r²SCAN with HSE06's shift gives amorphous In94Zn6 oxide (remark: a learned potential made the glass) a refractive index at 633 nm of 2.171.

r²SCAN with HSE06's shift predicts that a-SiN:H (40 at.% Si, 30 at.% N and 30 at.% H, mass density 2.287 g cm⁻³) (remark: a learned potential made the glass; this method failed a lab check: refractive index) has a refractive index at 633 nm of 2.354.

r²SCAN with HSE06's shift gives a-Ga26In14O60 (remark: a learned potential made the glass) a refractive index at 633 nm of 1.976.

r²SCAN with HSE06's shift gives a-SiOH (atomic ratio Si:O:H = 71:9:20, mass density 2.176 g cm⁻³) (remark: a learned potential made the glass; this method failed a lab check: refractive index) a refractive index at 633 nm of 3.601.

r²SCAN with HSE06's shift predicts that a-SiC:H (29 at.% Si, 38 at.% C and 33 at.% H, mass density 2.379 g cm⁻³) (remark: a learned potential made the glass; this method failed a lab check: refractive index) has a refractive index at 633 nm of 2.340.

r²SCAN with HSE06's shift predicts that a-In31.2Hf7.3O61.5 (remark: a learned potential made the glass) has a refractive index at 633 nm of 2.094.

r²SCAN with HSE06's shift predicts that amorphous Si48N40H12 at 2.403 g/cm³ (remark: a learned potential made the glass; this method failed a lab check: refractive index) has a refractive index at 633 nm of 2.469.

r²SCAN with HSE06's shift predicts that amorphous Si80N11H9 at 2.501 g/cm³ (remark: a learned potential made the glass; this method failed a lab check: refractive index) has a refractive index at 633 nm of 3.654.